Computed values

With SevenNet-0+D3(BJ) (machine-learned potential), we obtain for CaSnO3 (Cmcm) a volume of the unit cell (Z = 4) of 246.9 Å³.
With MACE-MPA-0+D3(BJ) (machine-learned potential), we obtain for ordered SnS1.5Se0.5 (Cm) a volume of the conventional unit cell of 552.4 Å³, a number of atoms in the cell of 24 and a volume per atom of 23.02 Å³.